DFT (r2SCAN) gives Pd$_{2}$Se (space group C2/c) a V$_{zz}$ at the Se nucleus of -4.92 ×10²¹ V/m² and an asymmetry parameter of the electric field gradient at Se of 0.06.
r2SCAN+rVV10 predicts that C$_{8}$H$_{11}$ClCuN$_{2}$O$_{3}$S (space group P-1) has a mean Bader charge on nitrogen atoms of -1.21 e, a mean Bader charge on hydrogen atoms of 0.12 e, a mean Bader charge on copper atoms of 1.11 e, a mean Bader charge on carbon atoms of 0.18 e, a mean Bader charge on oxygen atoms of -1.40 e and a mean Bader charge on sulfur atoms of 3.35 e.